DFT-LDA predicts that monoclinic MgBeHg8S4Se6 (#5) (remark: doubtful: it includes the strain energy of another functional's geometry) has an E_mix (ref. MgHg4S2Se3 and BeHg4S2Se3, both Imm2) of -9.198 meV atom⁻¹.